* Cd5HgS5Te (P3m1): Stillinger-Weber (force field) conventional cell volume (Z = 1) 314.8 Å³, volume per atom 26.23 Å³
* Co2NiMgC (P4/mmm): SevenNet-0 (machine-learned potential) conventional cell volume 54.50 Å³, number of formula units Z 1
* DyCo8NiSi2 (I41/amd): DFT (PBE) conventional cell volume (Z = 4) 582.2 Å³
* calcium dioxide (CaO2) (I4/mmm): PET-OMat-S (machine-learned potential) conventional cell volume 77.02 Å³, number of formula units Z 2
* Cd2Zn8S8TeSe (Pm): Stillinger-Weber (force field) conventional cell volume 439.5 Å³, number of atoms in the cell 20
* Ag2GaAlTe4 (I-4): PET-OMat-S (machine-learned potential) conventional cell volume (16 atoms) 505.3 Å³, volume per atom 31.58 Å³
* Cs3VTe4 (I-43m): PET-OMAD-S (machine-learned potential) conventional cell volume 723.0 Å³, number of formula units Z 2
* W2TeSe3 (P63/mmc): r2SCAN+rVV10 conventional cell volume 528.5 Å³, number of formula units Z 4